First-principles data

With r2SCAN, we obtain for Y$_{2}$Zn$_{6}$Al in #12 a colour parameter L* of 80, a CIELAB red-green coordinate a* of 0.00, a b* value of 2 and a C*$_{ab}$ of 2.
Calculations on conduction electrons in Mg$_{4}$Se$_{3}$S in #160 with HSE06+SOC yield a (PF/τ)_max (600 K, abs(S) ≥ 100 μV/K) of 5.3 ×10¹⁰ W/(m K² s) and a (PF/τ)_max (900 K, abs(S) ≥ 100 μV/K) of 11 ×10¹⁰ W/(m K² s).
Calculations on CuSb in #194 with r2SCAN yield an atomic volume of 19.3 Å³ per atom.
With r2SCAN, we obtain for Zr$_{2}$PtPdGe$_{2}$ in #187 an atomic volume of 17.3 Å³ per atom.
With WC, we obtain for HfGeO$_{4}$ in #65 ((001) in-plane biaxial strain of +1%) a theoretical minimum direct band gap of 1.577 eV.
Calculations on the point defect Ce$_{Li}$ in lithiowodginite (LiTa$_{3}$O$_{8}$) (under the most favorable growth conditions for the defect) with r2SCAN with HSE06 band edges (remark: further charges may be stable) yield a defect formation energy ΔH$_{D}$,q (q = +3, E$_{F}$ = E$_{V}$) of -10.15 eV, a defect formation energy ΔH$_{D}$,q (q = +2, E$_{F}$ = E$_{V}$) of -7.16 eV and a defect formation energy ΔH$_{D}$,q (q = +1, E$_{F}$ = E$_{V}$) of -2.54 eV.
With r2SCAN+rVV10, we obtain for C$_{4}$H$_{4}$F$_{3}$LiO$_{6}$S in #14 a minimum hydrogen–carbon bond distance d$_{min}$ of 1.09 Å, a minimum carbon–oxygen bond distance d$_{min}$ of 1.22 Å, a minimum carbon–fluorine bond distance d$_{min}$ of 1.33 Å, a minimum oxygen–sulfur bond distance d$_{min}$ of 1.45 Å and a minimum lithium–oxygen bond distance d$_{min}$ of 1.92 Å.
Calculations on Co$_{3}$Rh$_{5}$ in #187 (double counting: fixed, bands: r2scan, kelvin: 600) with r2SCAN+DMFT at 600 K with a fixed double counting, paramagnetic yield a DMFT bandgap E$_{g}$ in the PM phase of 0.0 eV, a maximum persistent local moment μ$_{loc}$ (one Cartesian component, paramagnetic DMFT) of 0.96 Bohr magnetons and a largest equal-time local moment ⟨m_z²⟩^(1/2) from dynamical mean-field theory (DMFT) of 1.71 Bohr magnetons.
Calculations on the Hf$_{4}$TiC$_{5}$ (100) surface in #87 (terminated by HfC over HfC and HfC) with r2SCAN yield a work function φ of 3.76 eV.
With LDA, we obtain for the point defect Ir$_{Ge}$ in argutite (GeO$_{2}$) (1 out of 8) a total spin magnetic moment of the cell of 1 Bohr magnetons and a highest spin magnetic moment among all atomic sites of 0.581 Bohr magnetons.
With r2SCAN+rVV10, we obtain for SrThBr$_{6}$ in #12 a conduction-band effective mass of 38.00 mₑ.
With r2SCAN, we obtain for NbPd$_{6}$Cu in #123 a real part of the dielectric function at 633 nm of 6.9 and an imaginary dielectric function ε$_{2}$(633 nm) of 45.
Calculations on MoFeNi$_{6}$ in #123 with r2SCAN yield a product of resistivity and electron mean free path along the least favourable axis of 16.8 ×10⁻¹⁶ Ω m² and a spin polarization P of the electric current of 45 %.
With r2SCAN-L, we obtain for RhAuIn$_{4}$ in #123 a density of states within about 0.4 eV of the Fermi energy of 0.446 states/eV per atom.
With r2SCAN, we obtain for Cs2TiO(P2O7) in Pnma a Bader partial charge averaged over Cs sites of 0.92 e, a Bader partial charge averaged over Ti sites of 2.28 e, a Bader partial charge averaged over P sites of 3.87 e and a Bader partial charge averaged over O sites of -1.48 e.
With BEEF-vdW, we obtain for Nb$_{2}$Sn$_{3}$Te$_{10}$ in #164 an atomic volume of 32.1 Å³ per atom.
With r2SCAN+rVV10, we obtain for C$_{22}$H$_{15}$ClN$_{2}$ in #2 a Bader partial charge averaged over C sites of 0.09 e, a Bader partial charge averaged over H sites of 0.07 e, a Bader partial charge averaged over N sites of -1.33 e and a Bader partial charge averaged over Cl sites of -0.26 e.
With r2SCAN, we obtain for the ZrCuGe$_{2}$ (112) surface in #129 (terminated by Ge over Zr$_{2}$Cu$_{2}$Ge$_{2}$) a shift of the outer Ge atoms toward the vacuum, relative to the slab midplane of 0.11 Å.
With r2SCAN+rVV10, we obtain for AuInTe$_{2}$ in #156 a DOS at E$_{F}$ with SOC of 0.16 per eV per atom.
Calculations on CaTa$_{2}$O$_{6}$ in #123 (at the lattice parameters of SrTa$_{2}$O$_{6}$) with GAM yield a minimum optical phonon frequency ω$_{min}$ at the Γ point (imaginary modes negative) of -161.6 cm^-1, an average electronic part of the relative permittivity of 5.216, a direction-averaged n(0) of 2.284 and a signed birefringence (n$_{ε}$ − n$_{ω}$) of -0.004.
Calculations on La$_{2}$Cu$_{2}$SnSi in #187 with r2SCAN yield an incompressibility of 78 GPa.
With r2SCAN, we obtain for Ca2BiInO6 in R-3 an incompressibility of 124 GPa.
With r2SCAN+rVV10 shifted to the HSE06 gap, we obtain for BeSiSb2 in I-42d a n(E ⊥ c) at 589 nm of 4.16 and a c-axis refractive index at 589 nm of 4.10.
Calculations on electrons in Ba3Mg2Cu2Sb4 in P-3m1 with r2SCAN+SOC (remark: The undoped crystal's own electrons and holes change the coefficient by 10 μV/K or more up to 10¹⁸ per cm³ at 300 K, up to 10¹⁹ at 600 K and up to 10²⁰ at 900 K, and the second set's often at heavier doping and lower temperature too. Those values, of which some even have their sign reversed, hang on the gap, and on giving electrons and holes the same relaxation time. r2SCAN usually makes a gap too narrow. HSE06 gives these bands a gap of 0.56 eV) yield a Seebeck coefficient α for a doping density of 1e+18/cm³ at 900 K of 45 μV K⁻¹, a Seebeck coefficient α for a doping density of 1e+19/cm³ at 900 K of -33 μV K⁻¹, a Seebeck coefficient α for a doping density of 1e+20/cm³ at 900 K of -290 μV K⁻¹ and a Seebeck coefficient α for a doping density of 1e+21/cm³ at 900 K of -148 μV K⁻¹.